Computed values

formula	symmetry	system	functional	remark	surface energy [J/m²]
barium lanthanum oxide BaLa2O2	P-3m1	(01-12) slab	r2SCAN	-	0.34
Ti6IrGa intermetallic	Pm-3	(201) slab	r2SCAN	-	2.14
barium magnesium sulfide BaMgS2	Pmmn	(010) slab, 12.5 Å thick	mBEEF	doubtful: it includes the strain energy of another functional's geometry	0.50
PbBO3	R-3	(10-17) slab	r2SCAN	-	0.55
BaRhIn2	Cmcm	(001) surface, 12.0 Å film	PET-OMAD-S (machine-learned potential)	-	0.83
V2O5	Pnma	(100) surface, ending in O over VO2	r2SCAN+rVV10	-	0.20
Cu3O2(O2)	P-1	(01-1) slab	r2SCAN+U+rVV10	-	1.34
PuGa2 intermetallic	P6/mmm	(10-10) slab, top layer Ga, then Pu	r2SCAN	-	1.27
iridium platinum silicide IrPt3Si2	Pmn2_1	(122) slab	r2SCAN	-	1.99
NaBS2	R-3c	(01-12) slab	r2SCAN+rVV10	-	0.29
Ag3Sn4 intermetallic	C2/m	(001) slab, 5.5 Å thick	HSE06	doubtful: it includes the strain energy of another functional's geometry	0.56
ordered Mg0.25Zn0.75Se	I-42m	(110) slab	r2SCAN	-	0.45
gadolinium ruthenium oxide GdRuO4	Pc	(010) slab	r2SCAN	-	1.23
ordered Ta0.5Nb0.5Re	Fm-3m	(331) slab	PBEsol	-	3.57
Ag2Te4O11	P-1	(001) slab, top layer a half-occupied layer of Te, then Ag	r2SCAN	-	0.61
NdGa2 intermetallic	P6/mmm	(10-10) slab, top layer a half-occupied layer of Nd, then Ga	r2SCAN	-	1.46
strontium ruthenium fluoride SrRuF6	P-1	(01-1) slab, top layer F, then F, F and SrRu	r2SCAN	-	0.25
SrCaMgAsSb	Cmc21	(100) surface, 4.5 Å film	r2SCAN	-	0.76
Pd7Ga3	C2/m	(11-2) surface, ending in Pd2Ga over Pd	r2SCAN	-	1.36
MnCu3 intermetallic	Pm-3m	(111) slab, top layer MnCu3, then MnCu3	r2SCAN	-	1.45
scandium gallium antimonide Sc5Ga2Sb	Cmcm	(011) slab	r2SCAN+rVV10	-	1.49
cesium lanthanum fluoride Cs2LaF5	Pnma	(011) slab	r2SCAN	perhaps lowered by a distortion	0.29
Be2Ge2As3P	C2	(30-1) slab	r2SCAN	-	1.00
sodium thallium gallium telluride NaTlGa2Te3	C2/m	(10-1) slab	r2SCAN+rVV10	-	0.33
Ti5Si3C	P6_3/mcm	(0001) slab, top layer a half-occupied layer of Ti2C, then Ti3Si3	r2SCAN	-	2.24
κ-Co3AlC	Pm-3m	(111) surface, ending in half a plane of C over Co3Al	r2SCAN	-	2.39
Ti3ZnAl	Cmcm	(010) surface, 10.3 Å film	r2SCAN	-	2.49
Sn3Ge5Si2O20	P2	(100) slab	r2SCAN	-	1.41
barium cobalt fluoride BaCo2F6	Fm-3m	(100) slab	r2SCAN	-	0.53
tungsten manganese boride W2MnB2	P4/mbm	(201) slab	r2SCAN	-	3.14
barium mercury tin telluride BaHgSnTe4	P4/nbm	(210) slab	r2SCAN+rVV10	-	0.42
LiIn2Pb intermetallic	P4/mmm	(112) slab	r2SCAN	-	0.43